First-principles data

Crystal; Space group; System; Theory; Computed smallest valence-to-conduction band gap at the same k-point [eV]
tetragonal Li2RaGeSe4; I-42m, tetragonal; under uniaxial strain of -2.4% in the [100] direction; SOGGA; 1.276
orthorhombic BaZnTe2O7; Ama2, orthorhombic; -; DD-r2SCANH; 4.772